formula, method, volume of the conventional unit cell (32 atoms) [Å³]
orthorhombic α-copper(I) thiocyanate, r²SCAN, 520.0